Simulation summary

## rhombohedral K2Cd(SeO3)2 in R-3m, rhombohedral, point defect H_i
r2SCAN with HSE06 band edges results
remark: further charges may be stable
transition level above valence band (+1/-1): 3.38 eV
transition level below conduction band (+1/-1): 2.09 eV